DFT results

HSE06 run on LiCuIn2Te4 in I-42m finished: volume of the conventional unit cell (16 atoms) = 506.6 Å³
PBE run on Nb4Ir3P8 in P-4m2 finished: unit cell volume (15 atoms) = 231.7 Å³
r²SCAN run on LiPrS2 in R-3m finished: unit cell volume (hexagonal axes, 12 atoms) = 271.7 Å³
MACE-MPA-0 (machine-learned potential) run on Al3GaO6 in R3 finished: unit-cell volume (hexagonal axes) = 270.9 Å³, number of atoms in the cell = 30
r2SCAN+rVV10 run on Cu2CdSiSeS3 in Cm finished: cell volume V = 313.4 Å³, number of formula units Z = 2, volume per atom = 19.59 Å³
PBEsol run on AgCuIn2S4 in I-42m finished: cell volume = 355.4 Å³, number of atoms in the cell = 16
PBEsol run on InAlPAs in Pmn21 finished: unit-cell volume = 191.3 Å³, number of atoms in the cell = 8
r2SCAN+U run on AgFeSi2O6 in C2/c finished: unit cell volume (Z = 4) = 444.8 Å³
PBEsol run on Al3InP2AsSb in Pmm2 finished: unit cell volume = 193.8 Å³, number of atoms in the cell = 8
r²SCAN run on Zr2V3Si in P63/mmc finished: conventional cell volume (12 atoms) = 200.9 Å³
revPBE+D3 run on xenotime ErPO4 finished: unit cell volume = 282.5 Å³, number of atoms in the cell = 24
PBEsol run on LaMnAl in Imma finished: volume of the conventional unit cell = 241.8 Å³, number of atoms in the cell = 12
MACE-MPA-0 (machine-learned potential) run on Cs2Y2Hg2Se5S in Amm2 finished: volume of the conventional unit cell (24 atoms) = 775.5 Å³, volume per atom = 32.31 Å³
rev-vdW-DF2 run on Si7C6Ge in R3m finished: volume of the conventional unit cell (hexagonal axes) = 512.8 Å³, number of formula units Z = 3
PET-OMAD-S (machine-learned potential) run on BaCu2O2 in I41/amd finished: unit cell volume = 323.0 Å³, number of atoms in the cell = 20, volume per atom = 16.15 Å³
r²SCAN run on Be2Zn3SSe4 in R3m finished: unit-cell volume (hexagonal axes) = 596.7 Å³, number of formula units Z = 3
r²SCAN run on Ta8HfVB12 in C2/m finished: unit cell volume (Z = 2) = 467.3 Å³, volume per atom = 10.62 Å³
PBEsol run on V5Al4 in I4/mmm finished: unit-cell volume = 252.1 Å³, number of formula units Z = 2
r²SCAN run on Sc6In2N in Fm-3m finished: cell volume (36 atoms) = 730.4 Å³
r²SCAN run on MoAs2 in P-6m2 finished: unit cell volume (3 atoms) = 57.08 Å³, volume per atom = 19.03 Å³
SevenNet-0 (machine-learned potential) run on Zr3N in P6322 finished: cell volume V (Z = 2) = 146.8 Å³
PBE run on Sr8Fe3N8 in C2/m finished: cell volume V = 722.8 Å³, number of formula units Z = 2
SCAN+rVV10 run on Nb2SbO7F in Cmmm finished: volume of the unit cell (Z = 2) = 262.0 Å³
PET-OMat-S (machine-learned potential) run on LaCoH6 in R-3m finished: unit cell volume (hexagonal axes) = 202.0 Å³, number of formula units Z = 3